DFT results

According to r²SCAN+rVV10, I$_{6}$OSr$_{4}$ (P6$_{3}$mc, no. 186) has a nearest-neighbour Sr–O distance of 2.38 Å and a nearest-neighbour Sr–I distance of 3.32 Å. At the HSE06 level, HgO$_{10}$V$_{4}$ (C2/m, no. 12) shows a calculated spin-resolved band gap (one channel) of 3.04 eV. According to r²SCAN with spin–orbit coupling, ZrTe5 (Cm) (remark: The undoped crystal's own electrons and holes change the coefficient by 10 μV/K or more up to 10¹⁸ per cm³ at 300 K, up to 10¹⁹ at 600 K and up to 10²⁰ at 900 K, and the second set's often at heavier doping and lower temperature too. Those values hang on the gap, and on giving electrons and holes the same relaxation time. r2SCAN usually makes a gap too narrow. HSE06 gives these bands a gap of 0.29 eV) has an electrical conductivity per relaxation time σ/τ of the undoped material in its most conductive direction at 300 K of 0.057 ×10¹⁸ per Ω m s, an electrical conductivity per relaxation time σ/τ of the undoped material in its most conductive direction at 600 K of 1.4 ×10¹⁸ per Ω m s, an electrical conductivity per relaxation time σ/τ of the undoped material in its most conductive direction at 900 K of 5.5 ×10¹⁸ per Ω m s, a second-largest eigenvalue of the σ/τ tensor at zero doping and 300 K of 0.055 ×10¹⁸ per Ω m s, a second-largest eigenvalue of the σ/τ tensor at zero doping and 600 K of 1.2 ×10¹⁸ per Ω m s and a second-largest eigenvalue of the σ/τ tensor at zero doping and 900 K of 4.5 ×10¹⁸ per Ω m s. At the r2SCAN level, PdCuIn4 (I422) shows a cell volume per atom of 19.9 Å³/atom.